A Sr-on-Mg antisite defect (Sr_Mg) in Sr2MgBiSb (Cmc2_1) (optimal growth conditions for forming the defect) was studied in r2SCAN+rVV10 with HSE06 band edges, where its defect formation energy ΔHD,q (q = 0, EF = EV) equals 0.83 eV.
Within r2SCAN, Mg2Rh2B (Cmmm) is found to have a volume-normalised absorption cross-section of a small spherical particle in water over 400–700 nm of 21 μm²/μm³ and a volume-normalised absorption cross-section of a small spherical particle in water over 700–1350 nm of 7.6 μm²/μm³.
Within r2SCAN, Sr2YNbO6 (P21/c) is found to have a lattice thermal conductivity along the a axis at 300 K from the Boltzmann transport equation with r2SCAN of 2.79 W/(m·K), a b-axis lattice thermal conductivity at 300 K from the Boltzmann transport equation with r2SCAN of 2.72 W/(m·K), a r2SCAN BTE lattice thermal conductivity along c at 300 K of 2.85 W/(m·K), a r2SCAN BTE mean free path Λ50 at 50% thermal conductivity accumulation at 300 K of 24.0 nm, a directionally averaged lattice thermal conductivity κl at 300 K for a monoisotopic composition (Peierls–Boltzmann equation, r2SCAN) of 2.84 W/(m·K) and a proportion of heat-carrying phonon scattering due to four-phonon interactions in an r2SCAN BTE calculation at 300 K of 11.0 %.
Within r2SCAN+rVV10, TiSi2 (001) (Fddd) covered by Ni3Sn4 (001) is found to have an ideal work of separation of 2.57 J/m2, a shortest film–substrate distance of 2.30 Å and a junction contact potential of 0.716 eV.
Within r2SCAN+rVV10, Cs6SrCl8 (R-3) is found to have a principal component of the electric field gradient at the cesium site of 3.28 ×10²¹ V/m², a quadrupole asymmetry parameter for cesium of 0.54, an absolute value of the nuclear quadrupole coupling constant of cesium of 0.272 MHz, a highest-frequency Cs NQR line of 0.057 MHz, a principal component of the electric field gradient at the strontium site of 0.63 ×10²¹ V/m² and a quadrupole asymmetry parameter for strontium of 0.00.
Within r2SCAN, Cr6CN3 (P1) is found to have a K0 of 160 GPa.
Within r2SCAN+rVV10, Cu2CdSnS4 (001) covered by NbIr3 (100) is found to have a shortest film–substrate distance of 2.39 Å and an interfacial dipole shift of -0.05 eV.
C on N's site in InAl3N4 (Cm) (site 2a at 0.69 0 0.69) was studied in r2SCAN with HSE06 band edges, where its no. of unpaired e⁻ (charge +1) equals 2, its no. of unpaired e⁻ (charge 0) equals 1 and its no. of unpaired e⁻ (charge -1) equals 0.00.
Ba2Cr2Ti4O13 (C2/m) was studied in r2SCAN+U and HSE06, where its ν of the strongest IR band equals 630 1/cm, its absolute infrared intensity of the most intense band equals 2705 km/mol, its combined IR intensity of all vibrational modes equals 27759 km/mol and its wavenumber of the highest-lying longitudinal polar phonon equals 897 1/cm.
CsLiTeCl6 (P312) was studied in r2SCAN, where its computed Eg equals 3.38 eV.
the BeF2 (10-11)/La2SiO5 (010) heterointerface was studied in r2SCAN+rVV10 with HSE06 band edges, where its VBO (BeF2 − La2SiO5) equals -5.24 eV and its CBO (BeF2 − La2SiO5) equals -0.42 eV.
Ca2In4Bi3 (C2/m) was studied in r2SCAN+rVV10, where its distance between nearest indium atoms equals 3.03 Å, its shortest In–Bi bond length equals 3.22 Å and its shortest Ca–Bi bond length equals 3.23 Å.
Within r2SCAN+U, Ag2MnAuCl8 (P-1) is found to have a magnetization M of 0.33 Bohr magnetons per atom.
Within HISS, In substituting for Sn (In_Sn) in La9ScSn2 (P4/mmm) (1 in every 4 substituted) is found to have a N(E) within ~0.4 eV of EF of 1.051 states/eV per atom.
Rb3GePSe7 (P-1) was studied in r2SCAN+rVV10, where its elastic shear modulus equals 8.2 GPa, its modulus of elasticity in tension equals 21.0 GPa, its Poisson's ratio equals 0.28, its density ρ equals 4.00 g/cc, its bulk modulus −V(∂P/∂V) equals 16.0 GPa and its universal anisotropy factor AU equals 0.92.
calcium metaniobate (C2/m) (T = 600 K) was studied in r2SCAN, where its 3rd-order/2nd-order force ratio in percent for thermal displacements with classical statistics equals 20, its four-phonon share of heat-carrying phonon scattering in per cent equals 11 and its wave-like tunneling share of κL in percent equals 16.
Ba2LaO3 (Immm) was studied in r2SCAN, where its Ba-projected mean phonon frequency equals 103 1/cm, its La-projected mean phonon frequency equals 115 1/cm and its O-projected mean phonon frequency equals 256 1/cm.
The neutral O vacancy (V_O) in Ag2ScAlSi4O12 (C2) was studied in HSE06, where its change in total cell magnetization due to one vacancy equals 0.00 μB.
Within r2SCAN, Co2FeRhSe6 (R3) is found to have a principal component of the electric field gradient at the iron site of 9.00 ×10²¹ V/m², a quadrupole asymmetry parameter for iron of 0.00, a principal component of the electric field gradient at the rhodium site of 0.55 ×10²¹ V/m² and a quadrupole asymmetry parameter for rhodium of 0.00.
Within r2SCAN, ScNi4Ga (Cmmm) is found to have an elastic shear modulus of 77.4 GPa, a modulus of elasticity in tension of 201 GPa, a Poisson's ratio of 0.30, a density ρ of 7.44 g/cc, a bulk modulus −V(∂P/∂V) of 168 GPa and a universal anisotropy factor AU of 0.28.
Within r2SCAN+rVV10, Cs2CuH3 (P6_3/mmc) is found to have an atomic volume of 23.6 A^3/atom.
The Mössbauer hyperfine parameters of 237Np in Ba3Y2NpO9 (Immm) was studied in r2SCAN, where its Np isomer shift δ (vs. NpAl2) equals -64 mm/s.
Within HSE06, La3ScO6 (R-3) is found to have a computed Eg (direct) of 5.64 eV.
Hf4MnRu3 (Pmmm) was studied in r2SCAN, where its K0 equals 199 GPa.
Within r2SCAN, BaAg2SiO4 (I222) is found to have a splitting of the top two valence bands of 1.07 eV.
C14 Laves phase CsNa2 was studied in r2SCAN, where its C11 equals 7.5 GPa, its C12 equals 2.9 GPa, its C13 equals 2.6 GPa, its C33 equals 8.3 GPa and its C44 equals 2.0 GPa.
Within r2SCAN, RhIrGe2 (Pmn2_1) is found to have an average Bader charge of Rh of -0.37 e, an average Bader charge of Ir of -0.67 e and an average Bader charge of Ge of 0.52 e.
Within r2SCAN, Ba2PuTaO6 (Fm-3m) is found to have an E_hull of 9 meV per atom, a cohesion energy of 6.54 eV per atom, a density ρ of 8.33 g/cc and a heat of formation with spin-orbit effects included of -3.305 eV per atom.
Within r2SCAN+rVV10, a self-trapped electron polaron in Al2SiTe (I-42d) (remark: no self-trapped carrier was found) is found to have an energy gain upon self-trapping of 0.00 eV.
Within LDA, RbK2InCl4 (P2/m) (+1.5% biaxial strain in the (001) plane, other dimensions held) is found to have a computed Eg of 3.29 eV.
Within LDA, Ba2AuAg3Ge4 (P-4m2) is found to have a N(E) within ~0.2 eV of EF of 0.481 states/eV per atom.
Within r2SCAN, the LaZnSn(0001) surface (P6_3/mmc) is found to have an electron work function of 1.75 eV.